Computed values

With r²SCAN+rVV10, we obtain for Fr2SnAt2Cl2 (space group I4/mmm) a volume of the conventional unit cell of 611.4 Å³ and a number of formula units Z of 2.

With DFT (r2SCAN), we obtain for TlSn4 (space group P-3m1) a cell volume (5 atoms) of 171.9 Å³ and a volume per atom of 34.38 Å³.